Formula; Symmetry; Functional; Remark; Result
C₃H₃P₇S₃; P1̄; HSE06+D3(BJ); -; "volume of the conventional unit cell 499.4 Å³; number of formula units Z 2"
hexagonal InGaO₃; P6₃/mmc; HSE06; -; volume of the conventional unit cell (Z = 2) 114.8 Å³
Sn₄S₂SeTe; Pmm2; rev-vdW-DF2; -; "volume of the conventional unit cell 215.3 Å³; number of formula units Z 1; volume per atom 26.92 Å³"
La₂Pd₉In; Cmmm; r2SCAN; -; "volume of the conventional unit cell 454.3 Å³; number of formula units Z 2"
Cd₃Hg₃Se₅Te; C2/m; r2SCAN; -; "volume of the conventional unit cell (Z = 2) 584.2 Å³; volume per atom 24.34 Å³"
lead carbonate; P2₁3; r2SCAN; -; volume of the conventional unit cell (Z = 4) 284.0 Å³
LaCo₃Ga₂; P6/mmm; r2SCAN; -; volume of the conventional unit cell (6 atoms) 94.86 Å³
CdAlSbS; R3m; HSE06; -; "volume of the conventional unit cell (hexagonal axes, 12 atoms) 328.2 Å³; volume per atom 27.35 Å³"
infinite-layer SrCoO₂; -; PET-OMat-S (machine-learned potential); -; "volume of the conventional unit cell 55.70 Å³; number of atoms in the cell 4"
ScYN₂; P4/mmm; SevenNet-l3i5 (machine-learned potential); -; volume of the conventional unit cell (4 atoms) 53.30 Å³
NaBa₃Eu₃Si₆O₂₀; Ama2; r2SCAN; -; "volume of the conventional unit cell 1971 Å³; number of formula units Z 4"
MgCd₂Hg₂Se₅; C222₁; PBEsol; doubtful: it relaxed to a cell whose proportions differ from the given one's by over 8%; "volume of the conventional unit cell 1124 Å³; number of formula units Z 4"
Cd2MgWO6; I4/m; LDA+U; -; "volume of the conventional unit cell 221.2 Å³; number of formula units Z 2"
CsKTeSe; P3m1; r2SCAN; -; volume of the conventional unit cell (4 atoms) 179.4 Å³
NbMo8; I4/mmm; SevenNet-l3i5 (machine-learned potential); -; "volume of the conventional unit cell 290.6 Å³; number of atoms in the cell 18; volume per atom 16.14 Å³"
In₂GaAlO₆; Cm; MACE-MPA-0 (machine-learned potential); -; "volume of the conventional unit cell (20 atoms) 250.5 Å³; volume per atom 12.52 Å³"
Zn₁₅Ti₁₆RuO₄₈; R3; HSEsol; -; "volume of the conventional unit cell (hexagonal axes) 2410 Å³; number of atoms in the cell 240; volume per atom 10.04 Å³"
HgZn₄SSe₄; F222; PBEsol; -; "volume of the conventional unit cell 917.2 Å³; number of atoms in the cell 40; volume per atom 22.93 Å³"
ScIrSi₂; Pnma; r2SCAN; -; "volume of the conventional unit cell 267.7 Å³; number of atoms in the cell 16"
RuCo; Pmma; PBEsol; -; volume of the conventional unit cell (Z = 2) 46.66 Å³
Sc₂YAlO₆; P6̄m2; SevenNet-l3i5 (machine-learned potential); -; "volume of the conventional unit cell 125.9 Å³; number of formula units Z 1"
BaNi₃Li₂; P6/mmm; HSE12s; -; "volume of the conventional unit cell 94.42 Å³; number of atoms in the cell 6"
RbSnAs; R3m; PBEsol; -; "volume of the conventional unit cell (hexagonal axes) 296.9 Å³; number of atoms in the cell 9"
Pb₂ZnO₃; Immm; r²SCAN+rVV10; -; "volume of the conventional unit cell 183.4 Å³; number of atoms in the cell 12; volume per atom 15.29 Å³"
In2Ga2N3As; Pm; HSE12s; -; volume of the conventional unit cell (Z = 1) 125.3 Å³
PbSnO2; P4mm; LDA; -; volume of the conventional unit cell (Z = 1) 70.13 Å³
Mo₄Sn₃PbO₁₆; R3; PET-OMAD-S (machine-learned potential); -; volume of the conventional unit cell (hexagonal axes, 72 atoms) 1174 Å³
NbAu2Zn3; P4/mmm; r2SCAN; -; "volume of the conventional unit cell 94.39 Å³; number of formula units Z 1"
Ga₂HfSe₂S₂; R3m; r2SCAN; -; "volume of the conventional unit cell (hexagonal axes, 21 atoms) 518.1 Å³; volume per atom 24.67 Å³"
cubic inverse perovskite Ba₃NSb; -; PBE; -; volume of the conventional unit cell (5 atoms) 171.2 Å³
ZrPtSe₂Te₂; P2/m; PBE+D3(BJ); -; "volume of the conventional unit cell 146.9 Å³; number of formula units Z 1"
MnCd; Pm-3m; PET-OMat-S (machine-learned potential); -; "volume of the conventional unit cell 36.15 Å³; number of atoms in the cell 2; volume per atom 18.07 Å³"